DFT-r2SCAN gives La2MgAl2 in Cmmm an energy above the convex hull of 64 meV/atom, an energy of cohesion of 3.68 eV per atom, a Fermi-level density of states of 1.09 per eV per atom, a bare electronic specific heat coefficient γ of 12.85 mJ/(mol K²) and a density of 4.25 g/cm3. DFT-r2SCAN predicts that CrRh2Te4 in C2/m has an energy above the convex hull of 12 meV/atom, an energy of cohesion of 3.78 eV per atom, a Fermi-level density of states of 0.33 per eV per atom, a bare electronic specific heat coefficient γ of 5.46 mJ/(mol K²), a density of 7.80 g/cm3 and a DFT+SOC formation energy of -0.419 eV per atom. r²SCAN+U predicts that AgF6NiZn in C2/c, No. 15 has a phonon contribution to the entropy (T = 50 K) of 18.9 J/(mol K), a phonon contribution to the entropy (T = 100 K) of 64.8 J/(mol K), a phonon contribution to the entropy (T = 200 K) of 157.5 J/(mol K), a phonon contribution to the entropy (T = 298 K) of 230.4 J/(mol K), a phonon contribution to the entropy (T = 600 K) of 375.3 J/(mol K) and a phonon contribution to the entropy (T = 1000 K) of 487.8 J/(mol K). DFT-r2SCAN gives Ge2Ir3 in Cmcm, No. 63 an energy above the convex hull of 82 meV/atom, an energy of cohesion of 6.01 eV per atom, a Fermi-level density of states of 0.30 per eV per atom, a bare electronic specific heat coefficient γ of 3.55 mJ/(mol K²), a density of 16.09 g/cm3 and a DFT+SOC formation energy of -0.157 eV per atom. DFT-r2SCAN gives CuF7Sb in Imma, No. 74 a heat capacity C_v at 50 K of 49.5 J/(mol K), a heat capacity C_v at 100 K of 98.1 J/(mol K), a heat capacity C_v at 200 K of 155.7 J/(mol K), a heat capacity C_v at 298 K of 183.6 J/(mol K), a heat capacity C_v at 600 K of 211.5 J/(mol K) and a heat capacity C_v at 1000 K of 219.6 J/(mol K). DFT-r2SCAN predicts that Ta3Fe8Pt in R3m has an energy above the convex hull of 12 meV/atom, an energy of cohesion of 5.72 eV per atom, a Fermi-level density of states of 0.75 per eV per atom, a bare electronic specific heat coefficient γ of 21.1 mJ/(mol K²), a density of 12.44 g/cm3 and a DFT+SOC formation energy of -0.149 eV per atom. DFT-r2SCAN predicts that AlGdPd in Pnma, No. 62 has an energy above the convex hull of 0.0 meV/atom, an energy of cohesion of 4.77 eV per atom, a Fermi-level density of states of 0.46 per eV per atom, a bare electronic specific heat coefficient γ of 3.21 mJ/(mol K²) and a density of 7.98 g/cm3. DFT-r2SCAN gives Ag5Ba6Ga in Immm, No. 71 an energy above the convex hull of 49 meV/atom, an energy of cohesion of 2.71 eV per atom, a Fermi-level density of states of 0.88 per eV per atom, a bare electronic specific heat coefficient γ of 25.0 mJ/(mol K²) and a density of 5.82 g/cm3. PBEsol+DMFT predicts that PtS3TeV in P3m1, No. 156 has a Sommerfeld parameter γ of 26.868 mJ/(mol K²). DFT-r2SCAN gives Hf3PdC in Cmcm an energy above the convex hull of 0.0 meV/atom, an energy of cohesion of 6.92 eV per atom, a Fermi-level density of states of 0.55 per eV per atom, a bare electronic specific heat coefficient γ of 6.45 mJ/(mol K²), a density of 12.78 g/cm3 and a DFT+SOC formation energy of -0.764 eV per atom. DFT-r2SCAN gives Ge3LaMn in Cmmm, No. 65 an energy above the convex hull of 102 meV/atom, an energy of cohesion of 4.21 eV per atom, a Fermi-level density of states of 0.41 per eV per atom, a bare electronic specific heat coefficient γ of 4.80 mJ/(mol K²) and a density of 6.47 g/cm3. PBEsol+DMFT predicts that RuScTa in Pmmm, No. 47 has a Sommerfeld parameter γ of 7.467 mJ/(mol K²). PBEsol+DMFT predicts that CoB (cobalt monoboride) in Pnma, No. 62 has a Sommerfeld parameter γ of 0.622 mJ/(mol K²). Experimentally, it has a Sommerfeld coefficient of 0.66 mJ/(mol K²). PET-OMAD-S (machine-learned potential) gives TaW2N3 in R32 a lowest optical phonon frequency at Γ (imaginary shown as negative) of 158.6 1/cm, a mean coefficient of linear thermal expansion at T = 300 K of 6.169 ppm/°C, an in-plane (⊥ c) coefficient of linear thermal expansion at 300 K of 8.783 ppm/°C, a linear thermal expansion coefficient parallel to the c axis at 300 K of 0.942 ppm/°C, a Grüneisen constant γ at 300 K of 1.999 and an isobaric heat capacity at 300 K of 121.38 J/(mol K). r²SCAN, harmonic predicts that Cu4O17W5 in P-1, No. 2 has an upper edge divided by lower edge of the lowest-frequency gap in the r2SCAN phonon spectrum (set to 1 without a gap) of 1.02, a r2SCAN ZPE of 66.7 meV/atom and a r2SCAN vibrational entropy at 298 K of 588 J/(mol K). DFT-r2SCAN gives Mg2V2O7 (magnesium pyrovanadate) in C2/c, No. 15 a heat capacity C_v at 50 K of 29 J/(mol K), a heat capacity C_v at 100 K of 78 J/(mol K), a heat capacity C_v at 200 K of 154 J/(mol K), a heat capacity C_v at 298 K of 196 J/(mol K), a heat capacity C_v at 600 K of 246 J/(mol K) and a heat capacity C_v at 1000 K of 263 J/(mol K). Measurements on Mg2V2O7 (triclinic, P-1) find a heat capacity of 203.47 J/(mol K) (298 K). r²SCAN+rVV10 predicts that amorphous Zr90Al10 oxide (remark: a learned potential made the glass) has a S_vib(300 K) of 2.20 k_B per atom and a zero point energy E_ZP of 70.1 meV/atom. DFT-r2SCAN gives Y5Ag2Sb in I4/mcm an energy above the convex hull of 17 meV/atom, an energy of cohesion of 4.12 eV per atom, a Fermi-level density of states of 0.85 per eV per atom, a bare electronic specific heat coefficient γ of 16.00 mJ/(mol K²), a density of 6.04 g/cm3 and a DFT+SOC formation energy of -0.514 eV per atom. r²SCAN+U predicts that MoO2Zn in R-3m, No. 166 has an energy above the convex hull of 293 meV/atom, a Fermi-level density of states of 0.15 per eV per atom, a bare electronic specific heat coefficient γ of 1.44 mJ/(mol K²) and a density of 5.97 g/cm3. r²SCAN+rVV10, harmonic predicts that AcAs in Fm-3m has an upper edge divided by lower edge of the lowest-frequency gap in the r2SCAN phonon spectrum (set to 1 without a gap) of 1, a r2SCAN ZPE of 20.0 meV/atom and a r2SCAN vibrational entropy at 298 K of 86.8 J/(mol K). r²SCAN+rVV10 predicts that BaLaSe2 in R-3m, No. 166 has an energy above the convex hull of 28 meV/atom, an energy of cohesion of 5.27 eV per atom, a Fermi-level density of states of 0.44 per eV per atom, a bare electronic specific heat coefficient γ of 4.12 mJ/(mol K²) and a density of 5.74 g/cm3. PBEsol+DMFT gives Cu5Ni3 in Cmmm, No. 65 a Sommerfeld parameter γ of 22.464 mJ/(mol K²). DFT-r2SCAN predicts that Ti3PdO in I4/mcm has an energy above the convex hull of 20 meV/atom, an energy of cohesion of 5.61 eV per atom, a Fermi-level density of states of 0.67 per eV per atom, a bare electronic specific heat coefficient γ of 7.85 mJ/(mol K²) and a density of 6.47 g/cm3. DFT-r2SCAN predicts that Al2Fe3Si4 in Cmcm, No. 63 has a heat capacity C_v at 50 K of 13.5 J/(mol K), a heat capacity C_v at 100 K of 68.4 J/(mol K), a heat capacity C_v at 200 K of 152.1 J/(mol K), a heat capacity C_v at 298 K of 186.3 J/(mol K), a heat capacity C_v at 600 K of 214.2 J/(mol K) and a heat capacity C_v at 1000 K of 220.5 J/(mol K).